Computed values

- CsBi₂CuS₄ (space group Cmc2₁, no. 36): the study of doping limits (r²SCAN+rVV10, against HSE06's band edges) n-type dopability limit below the conduction-band minimum (CBM) 0.27 eV, p-type doping limit relative to the valence band maximum 0.16 eV
- tetragonal PrVO₄ (space group I4₁/amd, no. 141): the study of doping limits (r²SCAN, against HSE06's band edges) n-type dopability limit below the conduction-band minimum (CBM) -1.144 eV
- N-phase NaNbO₃: the study of doping limits (r²SCAN, against HSE06's band edges) n-type dopability limit below the conduction-band minimum (CBM) -0.14 eV, p-type doping limit relative to the valence band maximum 1.65 eV
- AgBiP2S6 (space group P-1): the study of doping limits (r²SCAN+rVV10, against HSE06's band edges) n-type dopability limit below the conduction-band minimum (CBM) 0.33 eV
- ordered Ba₀.₅Sr₀.₅O (space group R-3m, no. 166): the study of doping limits (r²SCAN, against HSE06's band edges) n-type dopability limit below the conduction-band minimum (CBM) -0.29 eV, p-type doping limit relative to the valence band maximum 0.43 eV
- zinc-blende GaAs (space group F-43m): the study of doping limits (r²SCAN, against HSE06's band edges) n-type dopability limit below the conduction-band minimum (CBM) -0.34 eV, p-type doping limit relative to the valence band maximum -0.92 eV
- zinc-blende MgSe: the study of doping limits (r²SCAN, against HSE06's band edges) n-type dopability limit below the conduction-band minimum (CBM) -0.75 eV, p-type doping limit relative to the valence band maximum 0.38 eV